Computed values

Q: What does PET-OMat-S (machine-learned potential) give for Pd5 Sr1 in F-43m?
A: The volume of the unit cell (24 atoms) is 443.9 Å³ and the volume per atom is 18.50 Å³.

Q: What does HSEsol give for Zr6Ta2Ir5Ag3Sn6Ge2 in I-43m?
A: The unit cell volume (Z = 4) is 1945 Å³.

Q: What does r2SCAN+rVV10 give for NH4OCN in P4/nmm?
A: The conventional cell volume is 137.4 Å³ and the number of atoms in the cell is 16.

Task: estimate the r2SCAN+rVV10 result for CH5ClN6 in P21/c.
Answer: conventional cell volume (52 atoms) 530.9 Å³

Task: estimate the r²SCAN result for As8 Fe9 Mg3 Mn4 in P4mm.
Answer: unit cell volume 363.6 Å³, number of formula units Z 1 and volume per atom 15.15 Å³

Q: What does PET-MAD-S 1.6 (machine-learned potential) give for S2 Sn1 Ta1 in P63/mmc?
A: The conventional cell volume (8 atoms) is 168.9 Å³ and the volume per atom is 21.11 Å³.

Task: estimate the HSE06+D3(BJ) result for Mo1 S1 Se3 Ta1 in P3m1.
Answer: volume of the unit cell (Z = 1) 114.6 Å³

Q: What does r²SCAN give for B12 N1 Sc2 Zr5 in R-3m?
A: The volume of the unit cell (hexagonal axes) is 621.6 Å³ and the number of atoms in the cell is 60.

Q: What does r²SCAN give for HfFeCoGa in F-43m?
A: The unit cell volume is 211.5 Å³ and the number of formula units Z is 4.

Task: estimate the r2SCAN+U result for Cr2 F1 O3 in Cc.
Answer: cell volume V 238.8 Å³, number of atoms in the cell 24 and volume per atom 9.950 Å³

Q: What does HSE06 give for Ca1 Cu2 S2 in P-3m1?
A: The cell volume V (Z = 2) is 176.8 Å³.

Q: What does PET-OMat-S (machine-learned potential) give for Al1 Mn3 Nb2 in P63/mmc?
A: The conventional cell volume is 165.4 Å³, the number of atoms in the cell is 12 and the volume per atom is 13.78 Å³.

Task: estimate the rev-vdW-DF2 result for Br1 Pd1 S1 in C2/m.
Answer: unit-cell volume 275.0 Å³ and number of formula units Z 4

Q: What does WC give for Cl2 O1 Sr2 in Cmmm?
A: The unit cell volume (Z = 2) is 229.3 Å³.

Task: estimate the r²SCAN result for Ag1 F5 O1 Te1 in C2/c.
Answer: unit cell volume (32 atoms) 489.3 Å³

Q: What does r²SCAN give for B3 Ca3 O9 Y1 in Ama2?
A: The volume of the unit cell (Z = 4) is 773.8 Å³.

Q: What does r²SCAN give for half-Heusler LiAuSb?
A: The volume of the unit cell (12 atoms) is 259.2 Å³ and the volume per atom is 21.60 Å³.

Task: estimate the HSE06 result for Ga9 Mo2 Ti1 in Fmmm.
Answer: cell volume 722.2 Å³ and number of atoms in the cell 48

Q: What does PBEsol give for Pd2 Se3 in R-3?
A: The cell volume V (hexagonal axes, Z = 6) is 594.4 Å³.

Task: estimate the r2SCAN+U result for Hf1 Mn1 O6 Sr2 in I4/m.
Answer: unit-cell volume (Z = 2) 245.2 Å³ and volume per atom 12.26 Å³

Q: What does r²SCAN give for P1 Ru4 Si1 in P4mm?
A: The cell volume V is 82.14 Å³ and the number of atoms in the cell is 6.

Task: estimate the r²SCAN result for Co1 Ga2 Ir1 in Fm-3m.
Answer: conventional cell volume (Z = 4) 208.5 Å³ and volume per atom 13.03 Å³

Q: What does HSE06 give for Hf1 In6 Mg2 Zr3 in I4mm?
A: The cell volume V (24 atoms) is 528.8 Å³.

Task: estimate the r2SCAN+rVV10 result for Np1 Te4 Tl4 in C2/m.
Answer: unit-cell volume 634.5 Å³, number of atoms in the cell 18 and volume per atom 35.25 Å³

Q: What does r²SCAN give for NaYAsBr in P4/mmm?
A: The unit cell volume (Z = 5) is 506.2 Å³ and the volume per atom is 25.31 Å³.

Task: estimate the r²SCAN result for C1 Ge1 Si2 in Cm.
Answer: volume of the unit cell 363.3 Å³, number of atoms in the cell 24 and volume per atom 15.14 Å³

Q: What does HSE06 give for Na1 S2 Sb1 in C2/c?
A: The unit-cell volume is 392.7 Å³ and the number of formula units Z is 4.

Task: estimate the PET-OMat-S (machine-learned potential) result for Au2 Li1 S4 Sb1 in I-4.
Answer: unit cell volume (Z = 2) 374.5 Å³

Q: What does PET-MAD-S 1.6 (machine-learned potential) give for S8 Sn1 Ti1 Zr2 in C2/m?
A: The cell volume is 551.4 Å³ and the number of formula units Z is 2.

Task: estimate the PBEsol result for BaSr2Al3Sn3H3 in R3.
Answer: unit cell volume (hexagonal axes, 36 atoms) 797.4 Å³

Task: estimate the BEEF-vdW result for orthorhombic SrPbO3.
Answer: unit cell volume 312.8 Å³ and number of atoms in the cell 20

Q: What does MACE-MPA-0 (machine-learned potential) give for O7 Ta2 Zn2 in Fd-3m?
A: The unit cell volume is 1104 Å³ and the number of formula units Z is 8.